First-principles data

AgIn3P2Te2 [P-4m2]; r2SCAN; unit cell volume (8 atoms): 237.0 Å³
Cu2 Np1 Se5 Sr2 [C2/m]; r²SCAN+rVV10; unit cell volume: 481.0 Å³; number of atoms in the cell: 20; volume per atom: 24.05 Å³
Ag1 Cl4 K3 [R3m]; r²SCAN+rVV10; unit cell volume (hexagonal axes, 24 atoms): 701.3 Å³
Cu1 S2 Sb1 [Pnma]; PBEsol; unit cell volume (Z = 4): 320.0 Å³
C1 Ge1 Sn2 [Pm]; PET-OMat-S (machine-learned potential); unit cell volume: 266.8 Å³; number of atoms in the cell: 12
Hf2 K1 Te6 Y1 [Amm2]; MACE-MPA-0 (machine-learned potential); unit cell volume: 738.7 Å³; number of formula units Z: 2
Se6 Ti2 Zr1 [P-3m1]; HSE06+D3(BJ); unit cell volume (Z = 1): 192.5 Å³; volume per atom: 21.39 Å³
Pt2 Ti1 [Immm]; HSE06; unit cell volume: 90.79 Å³; number of formula units Z: 2; volume per atom: 15.13 Å³
Nb1 O5 Ta1 [P2/m]; MACE-MPA-0 (machine-learned potential) (remark: doubtful: it relaxed to a cell whose proportions differ from the given one's by over 8%); unit cell volume (14 atoms): 245.1 Å³; volume per atom: 17.51 Å³
Zn3STe2 [Imm2]; PET-OMat-S+D3(BJ) (machine-learned potential); unit cell volume: 300.0 Å³; number of formula units Z: 2
Al1 Ge1 Mn1 [I4mm]; SevenNet-0 (machine-learned potential); unit cell volume: 80.57 Å³; number of atoms in the cell: 6
F4 O1 Rb1 Sb1 [P4/m]; r²SCAN+rVV10; unit cell volume: 117.6 Å³; number of formula units Z: 1
Ba1 Ge1 Na2 Te4 [I-42m]; PBEsol; unit cell volume (16 atoms): 548.3 Å³
Ni1 Pt2 Zr3 [P2₁/m]; r2SCAN; unit cell volume: 220.0 Å³; number of formula units Z: 2
Hf1 Se5 Sn1 Te1 Zr1 [Cm]; rVV10; unit cell volume: 501.2 Å³; number of formula units Z: 2; volume per atom: 27.84 Å³
Cd2I3Cl3 [C2]; HSE06; unit cell volume (16 atoms): 772.0 Å³
Os3Ir2Cu [P-6m2]; r2SCAN; unit cell volume (6 atoms): 82.80 Å³; volume per atom: 13.80 Å³
O5 Si1 Tb2 [P2₁/c]; r2SCAN; unit cell volume: 403.2 Å³; number of formula units Z: 4
monoclinic KO₃Cl; RPBE; unit cell volume (Z = 2): 212.6 Å³; volume per atom: 21.26 Å³
K2 Ni7 O14 [P-1]; r²SCAN+U; unit cell volume: 1223 Å³; number of atoms in the cell: 92
Co1 Pd1 Pt2 [P4/mmm]; LDA; unit cell volume (4 atoms): 54.32 Å³
Al3 B2 N1 P4 [R3m]; HISS; unit cell volume (hexagonal axes): 434.7 Å³; number of formula units Z: 3
Au1 Ca3 Sr1 [Cm]; r2SCAN; unit cell volume (20 atoms): 743.4 Å³
klockmannite CuSe [P63/mmc]; r²SCAN0; unit cell volume: 239.2 Å³; number of formula units Z: 6
Pt1 Rh4 V1 [Cmmm]; r2SCAN; unit cell volume (Z = 2): 165.6 Å³; volume per atom: 13.80 Å³
Cl6 Mg2 V1 [C2/m]; r²SCAN+U+rVV10; unit cell volume (Z = 2): 396.0 Å³
inverse perovskite Ba₃SiO; r²SCAN+rVV10; unit cell volume (20 atoms): 607.6 Å³
ErPd3S4 [Pm-3n]; r2SCAN; unit cell volume: 294.2 Å³; number of atoms in the cell: 16; volume per atom: 18.39 Å³
Ca1 O4 Sc2 [Pnma]; r²SCAN0; unit cell volume: 325.1 Å³; number of formula units Z: 4
rock salt SnP [Fm-3m]; r2SCAN; unit cell volume (Z = 4): 171.1 Å³; volume per atom: 21.39 Å³
Ag4 Sc1 Y1 [C2/m]; HSE06; unit cell volume (Z = 2): 242.6 Å³
Cl1 Cs3 I2 [P-3m1]; r²SCAN+rVV10; unit cell volume: 258.2 Å³; number of atoms in the cell: 6; volume per atom: 43.04 Å³